DFT results

When Li2CeTmSe4 (space group P2/m) is calculated with r2SCAN shifted to the HSE06 gap, the refractive index n at 589 nm for polarisation normal to (100) is 2.30, the n$_b$(589 nm) is 2.41 and the refractive index for 589 nm light polarised parallel to the c-axis is 2.42.

When fergusonite gadolinium orthoniobate is calculated with r2SCAN shifted to the HSE06 gap, the n$_b$(589 nm) is 2.12, the refractive index (589 nm, nearly ⊥ bc plane) is 2.15 and the n at 589 nm along the indicatrix axis 8° from the crystallographic c axis is 2.23.

When Rb$_2$TbHoTe$_4$ (space group #10) is calculated with r2SCAN+rVV10 shifted to the HSE06 gap, the refractive index along c* at a wavelength of 589 nm is 2.58, the refractive index at 589 nm for light polarized along a is 2.87 and the n$_b$(589 nm) is 2.87.

When V3O7 (space group C2/c) is calculated with r2SCAN+U shifted to the HSE06 gap, the n at 589 nm along the indicatrix axis 16° from the crystallographic c axis is 2.32, the n$_b$(589 nm) is 2.39 and the 589 nm refractive index along an indicatrix axis inclined at 22° to a is 2.41.

We ran r2SCAN+rVV10 shifted to the HSE06 gap on C$_4$H$_{10}$N$_{12}$O$_2$ (space group #9) and found that its 589 nm refractive index along an indicatrix axis inclined at 36° to a is 1.64, its n$_b$(589 nm) is 1.84 and its n at 589 nm along the indicatrix axis 33° from the crystallographic c axis is 1.88.

When Ca$_5$Sb$_3$F (space group #140) is calculated with r2SCAN+rVV10 shifted to the HSE06 gap, the ordinary index n$_o$ at 589 nm (E ⊥ c) is 3.82 and the refractive index for 589 nm light polarised parallel to the c-axis is 3.57.

When NaH$_2$I (space group #59) is calculated with r2SCAN shifted to the HSE06 gap+SOC, the refractive index at 589 nm for light polarized along a is 1.70, the n$_b$(589 nm) is 1.72 and the refractive index for 589 nm light polarised parallel to the c-axis is 1.65.

We ran r2SCAN+rVV10 shifted to the HSE06 gap on Cs2EuI4 (space group I4/mmm) and found that its ordinary index n$_o$ at 589 nm (E ⊥ c) is 1.75 and its refractive index for 589 nm light polarised parallel to the c-axis is 1.74.

We ran r2SCAN+rVV10 shifted to the HSE06 gap on RbInSb (space group #12) and found that its 589 nm refractive index along an indicatrix axis inclined at 45° to a is 3.10, its n at 589 nm along the indicatrix axis 13° from the crystallographic c axis is 4.02 and its n$_b$(589 nm) is 4.12.

We ran r2SCAN shifted to the HSE06 gap on RbBa$_2$IrO$_4$ (space group #139) and found that its ordinary index n$_o$ at 589 nm (E ⊥ c) is 2.22 and its refractive index for 589 nm light polarised parallel to the c-axis is 2.05.

When KLaGeSe$_4$ (space group #4) is calculated with r2SCAN+rVV10 shifted to the HSE06 gap, the refractive index at 589 nm nearly normal to the ab plane is 2.45, the 589 nm refractive index along an indicatrix axis inclined at 4° to a is 2.60 and the n$_b$(589 nm) is 2.61.

When BaCuO$_2$Cl (space group #63) is calculated with r2SCAN shifted to the HSE06 gap, the refractive index at 589 nm for light polarized along a is 1.98, the n$_b$(589 nm) is 1.67 and the refractive index for 589 nm light polarised parallel to the c-axis is 2.12.

We ran r2SCAN+rVV10 shifted to the HSE06 gap on CsPuCl$_5$ (space group #15) and found that its n at 589 nm along the indicatrix axis 21° from the crystallographic c axis is 1.82, its 589 nm refractive index along an indicatrix axis inclined at 48° to a is 1.84 and its n$_b$(589 nm) is 1.92.

We ran r2SCAN shifted to the HSE06 gap on Ra2CrN3 (space group P-1) and found that its 589 nm refractive index along an indicatrix axis inclined at 11° to a is 2.50, its refractive index at 589 nm in a direction 40° from the b axis is 2.88 and its n at 589 nm along the indicatrix axis 43° from the crystallographic c axis is 3.03.

When CsMo$_3$I$_3$Cl$_4$ (space group #163) is calculated with r2SCAN+U+rVV10 shifted to the HSE06 gap, the ordinary index n$_o$ at 589 nm (E ⊥ c) is 2.39 and the refractive index for 589 nm light polarised parallel to the c-axis is 2.36.

We ran r2SCAN shifted to the HSE06 gap on CsCuF6 (space group R-3m) and found that its ordinary index n$_o$ at 589 nm (E ⊥ c) is 2.01 and its refractive index for 589 nm light polarised parallel to the c-axis is 1.94.